Formula; Space group; System; Method; Remark; Result
LiNbO2; P63/mmc; N on O's site, in the growth that favours it most; r²SCAN with HSE06 band edges; further charges may be stable; formation energy in the -1 charge state with the Fermi level at the valence band maximum 1.14 eV
Ag2ZnIn2S5; Cm, No. 8; Ag_Zn, at the chemical potential limit most favorable to the defect; r²SCAN with HSE06 band edges; -; "formation energy in the 0 charge state with the Fermi level at the valence band maximum 0.55 eV; formation energy in the -1 charge state with the Fermi level at the valence band maximum 0.75 eV"
C4H7ClN2Na2O4S; Imma, No. 74; V_C, Wyckoff position 8h (0, 0.18, 0.28), chemical potentials set by the host's decomposition phases; r²SCAN+rVV10 with HSE06 band edges; -; "formation energy in the +1 charge state with the Fermi level at the valence band maximum 2.26 eV; formation energy in the 0 charge state with the Fermi level at the valence band maximum 2.90 eV; formation energy in the -1 charge state with the Fermi level at the valence band maximum 4.43 eV; formation energy in the -2 charge state with the Fermi level at the valence band maximum 7.48 eV"
MgAl2SiN4; I-42m, No. 121; V_Si, at the chemical potential limit most favorable to the defect; r²SCAN with HSE06 band edges; further charges may be stable; "formation energy in the -2 charge state with the Fermi level at the valence band maximum 14.03 eV; formation energy in the -3 charge state with the Fermi level at the valence band maximum 18.05 eV; formation energy in the -4 charge state with the Fermi level at the valence band maximum 22.76 eV"